Computed values

[r2SCAN + SOC] scandium orthoniobate [No. 30], electron carriers: maximum PF/τ at 300 K = 18 ×10¹⁰ W/(m K² s), maximum PF/τ at 600 K = 32 ×10¹⁰ W/(m K² s), maximum PF/τ at 900 K = 33 ×10¹⁰ W/(m K² s)
[HISS] AlNdSi2 [No. 164], +1.6% equibiaxial strain in (0001): volume = 20.9 Å³/atom
[r²SCAN] hafnium zirconate [No. 65], XPS Zr 3d signal, reference: zirconium, in space group 194: binding energy relative to the valence band maximum = 179.81 eV, ΔBE = 1.01 eV, initial-state contribution to the core-level shift = -1.23 eV, screening contribution to the core-level shift = 2.24 eV
[vdW-DF2] ReO3-type scandium(III) fluoride: polycrystalline shear modulus G = 40.5 GPa, Young's modulus (isotropic average) = 105 GPa, isotropic transverse contraction ratio = 0.301, C11 = 230 GPa, C12 = 17.4 GPa, C13 = 17.4 GPa
[r²SCAN] Mg5Pd2 [P63/mmc]: Fermi-level DOS projected onto Pd 4d orbitals (per eV per Pd atom) = 0.11
[r²SCAN] LaZr [Pbcm]: plasma frequency = 2.77 eV, RMS Fermi velocity = 2.67 ×10⁵ m/s, resistivity–mean free path product (ρλ) = 18.5 ×10⁻¹⁶ Ω m², lowest free-carrier plasma energy = 2.54 eV, largest principal plasma frequency = 3.03 eV, ρ × λ (best axis) = 15.7 ×10⁻¹⁶ Ω m²
[r2SCAN+rVV10] CsKSiSe2S [C2/m]: mean Bader basin volume V_Bader of Cs = 38.9 Å3, mean Bader basin volume V_Bader of K = 22.8 Å3, mean Bader basin volume V_Bader of Si = 7.4 Å3, mean Bader basin volume V_Bader of Se = 44.1 Å3, mean Bader basin volume V_Bader of S = 34.8 Å3
[r²SCAN] CrB-type niobium monoboride: TCR at 300 K = 0.46 % per K, electrical resistivity at 77 K = 0.62 μΩ cm, resistivity of a 8 nm nanowire along the most favorable of the three axes at 300 K = 24 μΩ cm, current-weighted electron mean free path at 300 K = 16 nm, Drude lifetime τ_D at T = 300 K = 21 fs, carrier thermal conductivity at 300 K according to the Wiedemann–Franz law = 76 W/(m·K)
[SevenNet-0 (machine-learned potential)] Lu3Sb2Se2Y [No. 8], in the unit cell of YLu3Sb2Te2: frequency of the lowest Γ-point optical mode (negative values denote imaginary frequencies) = 26.23 cm^-1
[MACE-MPA-0 (machine-learned potential)] HfVW2O10 [Cm]: volume = 14.1 Å³/atom
[r²SCAN] Te3V2 [No. 12]: antiferromagnetic transition temperature = 438 K, mean-field estimate of the ordering temperature = 1120 K, Curie-Weiss temperature θ_CW = -523 K, magnon bandwidth = 434 meV
[HSE06] CoCu5 [Cmmm]: frequency of the lowest Γ-point optical mode (negative values denote imaginary frequencies) = 149.7 cm^-1